DFT results

LaCo2Ge2 (I4/mmm) by PET-OMat-S (machine-learned potential) => volume of the conventional unit cell 173.0 Å³, number of formula units Z 2
InSiPo (R-3m) by r²SCAN+rVV10 => cell volume (hexagonal axes, Z = 6) 559.4 Å³
CaV2O6 (C2/m) by DFT (r2SCAN) => cell volume (Z = 2) 255.1 Å³, volume per atom 14.17 Å³
PtBa2N2 (I4/mmm) by DFT (r2SCAN) => volume of the unit cell 225.0 Å³, number of atoms in the cell 10
Y5N (R-3m) by optPBE-vdW => unit cell volume (hexagonal axes, 18 atoms) 478.5 Å³
Cu3MgO4 (Amm2) by DFT (PBEsol) => unit-cell volume (16 atoms) 189.7 Å³
IrNi2Si (Imma) by DFT (r2SCAN) => volume of the unit cell 186.6 Å³, number of atoms in the cell 16
TaLuN2 (P6_3/mmc) by optB88-vdW => cell volume V 94.19 Å³, number of formula units Z 2
A-type Lu2O3 (P-3m1) by SCAN => cell volume V (Z = 1) 62.88 Å³
CuLuO2 (P6_3/mmc) by DFT (r2SCAN) => cell volume V (8 atoms) 116.8 Å³
TeSe2 (C2) by DFT (LDA) (remark: doubtful: it relaxed to a cell whose proportions differ from the given one's by over 8%) => unit cell volume 151.3 Å³, number of formula units Z 2
BaRu4B4 (P42/n) by DFT (r2SCAN) => unit cell volume 235.3 Å³, number of formula units Z 2